{"compound": "TaWAl6", "space_group": "P4/mmm", "method": "PET-OMat-S (machine-learned potential)", "unit-cell volume (8 atoms) [Å³]": 125.1}